DFT results

monoclinic Sr₂Os₃B₅ in C2, monoclinic by r²SCAN → volume of the conventional unit cell (Z = 2) 284.8 Å³
orthorhombic Ta₂V in Cmcm, orthorhombic by r²SCAN → volume of the conventional unit cell 401.3 Å³, number of formula units Z 8
rhombohedral NaBi(CO₃)₂ in R3̄, rhombohedral by r²SCAN → volume of the conventional unit cell (hexagonal axes, 30 atoms) 372.6 Å³
CuPt-ordered In₀.₅Al₀.₅P by GGA-PBE → volume of the conventional unit cell (hexagonal axes, 12 atoms) 282.1 Å³
V2AuSn in I4/mmm by r²SCAN → volume of the conventional unit cell (8 atoms) 135.0 Å³, volume per atom 16.87 Å³
HfSiC2 in P3m1 by PET-OMat-S (machine-learned potential) → volume of the conventional unit cell 53.37 Å³, number of formula units Z 1
tetragonal KCo₂AsTe in I4mm, tetragonal by r²SCAN → volume of the conventional unit cell 218.9 Å³, number of formula units Z 2
orthorhombic LaZnGe in Cmcm, orthorhombic by GGA-PBEsol → volume of the conventional unit cell (Z = 4) 268.0 Å³
monoclinic TaNb₂MoC₄ in Cm, monoclinic by PET-OMat-S (machine-learned potential) → volume of the conventional unit cell (Z = 2) 178.5 Å³, volume per atom 11.15 Å³
Ca2HgNP in P4/mmm by PET-OMAD-S (machine-learned potential) → volume of the conventional unit cell (5 atoms) 96.43 Å³
monoclinic ordered Mg₀.₅Zn₀.₅WO₄ in P2, monoclinic by PET-OMat-S (machine-learned potential) → volume of the conventional unit cell 138.1 Å³, number of atoms in the cell 12
Sc5Hf4N6 in R-3m by r²SCAN → volume of the conventional unit cell (hexagonal axes) 612.9 Å³, number of atoms in the cell 45
hexagonal GaInN₂ in P6̄m2, hexagonal by GGA-PBEsol → volume of the conventional unit cell 52.42 Å³, number of formula units Z 1
full-Heusler Fe₂TiSi by r2SCAN+rVV10 → volume of the conventional unit cell 178.6 Å³, number of atoms in the cell 16, volume per atom 11.16 Å³
CsCl-type caesium auride in Pm3̄m, cubic by B3LYP → volume of the conventional unit cell (Z = 1) 92.48 Å³
rhombohedral Li₂NiCu₃ in R3̄m, rhombohedral by r²SCAN → volume of the conventional unit cell (hexagonal axes, 18 atoms) 233.3 Å³, volume per atom 12.96 Å³
Ti2Ag5 in I4/mmm by EAM (force field) → volume of the conventional unit cell (14 atoms) 244.1 Å³
rhombohedral Tl₃SbS₃ in R3m, rhombohedral by r2SCAN+rVV10 → volume of the conventional unit cell (hexagonal axes) 580.6 Å³, number of atoms in the cell 21, volume per atom 27.65 Å³
tetragonal In₂Pd₃Zn in P4/mmm, tetragonal by SevenNet-0 (machine-learned potential) → volume of the conventional unit cell 101.1 Å³, number of atoms in the cell 6, volume per atom 16.85 Å³
trigonal KIrO₂ in P3̄m1, trigonal by GGA-PBEsol → volume of the conventional unit cell 52.88 Å³, number of formula units Z 1
rock-salt sodium bromide in Fm3̄m, cubic by GGA-PBE → volume of the conventional unit cell 219.7 Å³, number of formula units Z 4, volume per atom 27.46 Å³
rhombohedral Ni₃O₂ in R3̄m, rhombohedral by GGA-PBE → volume of the conventional unit cell (hexagonal axes, 15 atoms) 172.6 Å³
orthorhombic MoPtNi in Imm2, orthorhombic by GGA-PBEsol → volume of the conventional unit cell 80.84 Å³, number of formula units Z 2
Ga3Si5P2 in Pmm2 by r²SCAN → volume of the conventional unit cell 411.2 Å³, number of atoms in the cell 20
PtAu in R-3m by EAM (force field) → volume of the conventional unit cell (hexagonal axes) 95.73 Å³, number of formula units Z 3
orthorhombic FeSiB in Cmcm, orthorhombic by r²SCAN → volume of the conventional unit cell 119.6 Å³, number of atoms in the cell 12, volume per atom 9.970 Å³
orthorhombic CaB₂C₆ in Fmm2, orthorhombic by LDA → volume of the conventional unit cell 396.7 Å³, number of atoms in the cell 36, volume per atom 11.02 Å³
tetragonal Sc₂FeAl₄Si₂ in I4/mmm, tetragonal by LDA → volume of the conventional unit cell (Z = 2) 283.7 Å³
Zr5Fe4Zn in P4/mmm by r²SCAN → volume of the conventional unit cell 167.1 Å³, number of atoms in the cell 10
rhombohedral Ca₃PbCl₈ in R3̄m, rhombohedral by r2SCAN+rVV10 → volume of the conventional unit cell (hexagonal axes, 36 atoms) 1007 Å³
SrCa3Au4 in P3m1 by r²SCAN → volume of the conventional unit cell 244.6 Å³, number of atoms in the cell 8
NbAsTe in C2/m by r²SCAN → volume of the conventional unit cell 256.2 Å³, number of formula units Z 4, volume per atom 21.35 Å³